MACE-MPA-0 (machine-learned potential) run on CaRuGa2 (Pnma) finished: V/N = 19.3 A^3/atom
DFT-PBEsol run on Na4SeS3 (P3m1) finished: V/N = 22.4 A^3/atom
DFT (r2SCAN) run on UAuSn (P63/mmc) finished: V/N = 24.6 A^3/atom
DFT (r2SCAN) run on CsPuWO6 (Imma) finished: V/N = 17.1 A^3/atom
DFT (r2SCAN) run on SmPd2Si (Pnma) finished: V/N = 18.1 A^3/atom
DFT (r2SCAN) run on Cs2CuCdInS4 (Cc) finished: V/N = 28.1 A^3/atom
DFT (r2SCAN) run on CuAuO2 (P6_3/mmc) finished: V/N = 11.7 A^3/atom
DFT (r2SCAN) run on Ca3Pt7Au2 (R-3m) finished: V/N = 18.8 A^3/atom
DFT (r2SCAN) run on Mg4NiBi2 (I4/mcm) finished: V/N = 22.2 A^3/atom
DFT (r2SCAN) run on LaInSiGe (P3m1) finished: V/N = 24.5 A^3/atom
DFT (LDA) run on SbTe (I4/mmm) finished: V/N = 30.6 A^3/atom
DFT (r2SCAN) run on Ba2PtZrO6 (Fm-3m) finished: V/N = 13.8 A^3/atom